Computed values

Sr₃Fe₂O₅ [Immm] (transition: Néel) was studied in r²SCAN+U fit to orders, where its Néel temperature in the mean-field approximation from a fit to the energies of magnetic configurations equals 408 K, its Curie-Weiss temperature from energy mapping equals -415 K, its spin-wave bandwidth (total-energy mapping method) equals 53 meV and its magnon velocity from energy mapping equals 23.8 km/s.